According to r2SCAN+rVV10, C10H6Br4Cl2HgN2 (P-4b2) has a mercury 5d occupation number per atom of 10, a centroid of the occupied Hg 5d PDOS (E_VBM = 0) of -4.88 eV, a carbon 2p occupation number per atom of 2.7, a centroid of the occupied C 2p PDOS (E_VBM = 0) of -5.23 eV, a nitrogen 2p occupation number per atom of 3.5 and a centroid of the occupied N 2p PDOS (E_VBM = 0) of -4.45 eV.

According to r2SCAN+rVV10, PtSn2S3Se3 (P3m1) has a direction-averaged hole mass mh (harmonic mean) of 1.217 m₀.

According to r2SCAN+rVV10, the Gd3NbO7(100)/CaCN2(01-12) interface has a work of interfacial separation of 1.14 J/m², a minimum atom–atom distance between film and substrate of 2.18 Å and an interface dipole barrier of -0.59 eV.

According to r2SCAN+U+rVV10, Cs2AgCrI6 (Fm-3m) has a Bader partial charge averaged over Cs sites of 0.83 e, a Bader partial charge averaged over Ag sites of 0.45 e, a Bader partial charge averaged over Cr sites of 1.24 e and a Bader partial charge averaged over I sites of -0.56 e.

According to r2SCAN, Ti3SnO8 (P2/m) has a net magnetization of 0.00 Bohr magnetons per atom.

At the MACE-MPA-0+D3(BJ) (machine-learned potential) level, Ba3GeSe5 (I4/mcm) (remark: without LO-TO splitting) shows a highest optical phonon frequency at Γ of 286 1/cm.

At the r2SCAN level, Mg4SnB2 (Amm2) shows a net magnetization of 0.00 Bohr magnetons per atom.

At the r2SCAN level, DyP5(10-1) (P2_1/m) (top layer 2 P, then DyP2) shows a work function of 4.99 eV.

According to r2SCAN, NbPt12Ga3 (P4/mmm) (remark: metallic, and in good metals electrons carry most of the heat) has a bulk/shear modulus ratio of 2.88, a compressional wave velocity of 4.41 km/s, a transverse sound velocity of 2.15 km/s, an average sound velocity of 2.41 km/s, a Debye temp. of 290 K and a κ_min of 0.79 W/mK.

At the LAK level, LiY3Se4 (I4/mmm) shows a formation energy per atom of -1.86 eV per atom.

At the r2SCAN+rVV10 level, ThI2Cl2 (C2/m) (remark: elastically unstable) shows a 44 component of the elastic stiffness tensor in Voigt notation of -1.7 GPa, a 55 component of the elastic stiffness tensor in Voigt notation of 5.8 GPa, a 66 component of the elastic stiffness tensor in Voigt notation of 6.7 GPa, a 15 component of the elastic stiffness tensor in Voigt notation of -0.8 GPa, a 25 component of the elastic stiffness tensor in Voigt notation of 1.5 GPa and a 35 component of the elastic stiffness tensor in Voigt notation of -2.9 GPa.

At the r2SCAN level, La2Ni12Cu5 (R-3m) shows a shortest Cu–Cu distance of 2.35 Å, a shortest Ni–Cu bond length of 2.38 Å and a shortest La–Ni bond length of 3.00 Å.

According to r2SCAN+U, NASICON-type SrTi4(PO4)6 has a bulk modulus B0 of 68 GPa.

At the HSE06+D3 level, CAuClSe (Cmcm) (-0.5% biaxial strain in the (010) plane) shows a largest Au–ligand distance in the first coordination shell of 1.883 Å.

At the PBE0 level, Au2HfAl (Fm-3m) shows a mean atomic volume of 17.8 Å^3/atom.

At the r2SCAN+rVV10 level, TlInGa2Cl8 (P-3) shows an electron DOS mass mde of 1.6 m₀, a NC (300 K) of 5e+19 cm⁻³, an energy offset of the second conduction band from the first of 0.08 eV, an effective mass of holes of 3.0 m₀, a hole DOS mass mdh of 5.6 m₀ and an effective density of states in the valence band at room temperature of 3.3e+20 cm⁻³.